With r²SCAN+rVV10, we obtain for Na2DyInSe4 (R-3m) a volume of the unit cell (hexagonal axes, 24 atoms) of 583.9 Å³.

With r²SCAN, we obtain for CsLiY2O4 (P63/mmc) a cell volume of 268.0 Å³, a number of formula units Z of 2 and a volume per atom of 16.75 Å³.

With GGA-PBE, we obtain for In2GaSb3N6 (Cm) a cell volume of 456.0 Å³, a number of atoms in the cell of 24 and a volume per atom of 19.00 Å³.

With r²SCAN+rVV10, we obtain for InSbSe (C2/m) a unit cell volume (Z = 4) of 341.0 Å³ and a volume per atom of 28.42 Å³.

Calculations on CsReO4 (I41/a) with GGA-PBE yield a unit cell volume (24 atoms) of 552.7 Å³.

Calculations on NbMoN (P4/nmm) with GGA-PBEsol yield a unit cell volume (6 atoms) of 73.05 Å³.

Calculations on double perovskite Cs2AgSbBr6 (Fm-3m) with r²SCAN yield a unit-cell volume of 1420 Å³ and a number of formula units Z of 4.

With vdW-DF3-opt2, we obtain for CaI2 (P-3m1) a cell volume of 117.8 Å³, a number of formula units Z of 1 and a volume per atom of 39.27 Å³.

With rev-vdW-DF2, we obtain for AgAuBr4 (C2/c) a unit-cell volume of 654.2 Å³, a number of atoms in the cell of 24 and a volume per atom of 27.26 Å³.

With r²SCAN+rVV10, we obtain for 2H-NbSe2 (P63/mmc) a volume of the unit cell of 135.7 Å³ and a number of atoms in the cell of 6.

With mBEEF, we obtain for Zn2SeO3 (Pn-3m) a unit cell volume of 150.0 Å³ and a number of atoms in the cell of 12.

With PET-MAD-S 1.6 (machine-learned potential), we obtain for Cd5HgO6 (C2/m) a unit cell volume of 317.4 Å³ and a number of atoms in the cell of 24.

With r²SCAN+SOC, we obtain for Si4Ge3Sn (Pm) a unit cell volume of 181.7 Å³ and a number of atoms in the cell of 8.

With PET-OMat-S (machine-learned potential), we obtain for TaW2CN2 (P3m1) a cell volume of 64.09 Å³ and a number of atoms in the cell of 6.

With LDA, we obtain for CdAt2 (R-3m) a unit cell volume (hexagonal axes, 18 atoms) of 668.4 Å³.

Calculations on Ca2Sb (I4/mmm) with r²SCAN yield a unit-cell volume (Z = 4) of 379.3 Å³.

Calculations on MnCoAlSi (F-43m) with GGA-PBE yield a cell volume V of 179.3 Å³ and a number of formula units Z of 4.

With r²SCAN0, we obtain for CsLaCl4 (Cmc21) a unit cell volume (Z = 4) of 920.9 Å³.

With WC, we obtain for Li2NbSe2 (P-4m2) a conventional cell volume (5 atoms) of 105.2 Å³.

Calculations on Ba3TiO5 (P-43m) with r²SCAN yield a unit cell volume (Z = 1) of 176.7 Å³ and a volume per atom of 19.64 Å³.

With r²SCAN, we obtain for Mg4NiRh (Cmmm) a volume of the unit cell (12 atoms) of 201.3 Å³.

Calculations on AgVO3 (R3c) with r²SCAN+U yield a cell volume V (hexagonal axes, Z = 6) of 335.4 Å³.

Calculations on In4Sb3As (P-43m) with PET-OMAD-S (machine-learned potential) yield a volume of the conventional unit cell of 263.3 Å³, a number of formula units Z of 1 and a volume per atom of 32.91 Å³.

Calculations on TiTaW (P3m1) with GGA-PBEsol yield a cell volume (3 atoms) of 49.18 Å³.

With r²SCAN, we obtain for MnMoO4 (I41md) a volume of the conventional unit cell of 257.3 Å³, a number of atoms in the cell of 24 and a volume per atom of 10.72 Å³.

With r²SCAN+U, we obtain for ZnV3O8 (C2/m) a conventional cell volume of 1184 Å³ and a number of atoms in the cell of 96.

With optB88-vdW, we obtain for PtPdTeSe3 (Pc) (remark: doubtful: it relaxed to a cell whose proportions differ from the given one's by over 8%) a cell volume V (12 atoms) of 294.3 Å³.

With GGA-PBEsol, we obtain for Cd2NF (R-3m) a unit-cell volume (hexagonal axes, 12 atoms) of 171.9 Å³.

With PET-MAD-S 1.6 (machine-learned potential), we obtain for NaScBi2Sb2 (Amm2) a unit cell volume of 336.5 Å³ and a number of atoms in the cell of 12.

Calculations on SiGe (P-6m2) with RPBE yield a volume of the unit cell of 180.4 Å³, a number of formula units Z of 4 and a volume per atom of 22.55 Å³.

With r²SCAN, we obtain for Pt5In2Ga (Pbam) a cell volume V of 260.1 Å³ and a number of formula units Z of 2.

With r²SCAN, we obtain for WRu3 (P63/mmc) a cell volume V of 112.3 Å³ and a number of formula units Z of 2.